Calculated properties

We ran rVV10 on 2H-tungsten diselenide (P63/mmc) and found that its volume of the unit cell (6 atoms) is 128.3 Å³ and its volume per atom is 21.38 Å³. When Cr1 Hf1 N3 Ti1 (I4mm) is calculated with CHGNet 0.3.0 (machine-learned potential), the conventional cell volume is 121.6 Å³ and the number of atoms in the cell is 12. We ran vdW-DF-cx on Al1 Bi1 H1 Na1 (P63mc) and found that its conventional cell volume is 187.4 Å³ and its number of formula units Z is 2. We ran PBE on Mg3ZnF8 (C2/m) and found that its cell volume V (24 atoms) is 277.8 Å³. When Ba1 C5 Ga4 (P21/m) is calculated with r2SCAN+rVV10, the volume of the conventional unit cell is 1260 Å³ and the number of formula units Z is 8. We ran PBEsol on AgBC4P2N2 (Cmm2) and found that its unit cell volume is 438.7 Å³ and its number of atoms in the cell is 20. When Co1 Zn3 (I4/mmm) is calculated with HSE06 (remark: doubtful: a missing or small moment may come from starting with too little spin, or none), the unit cell volume is 101.9 Å³, the number of atoms in the cell is 8 and the volume per atom is 12.74 Å³. When Ag2 S1 Sn1 Te2 (Cmc21) is calculated with r2SCAN+rVV10, the unit cell volume is 711.4 Å³ and the number of atoms in the cell is 24.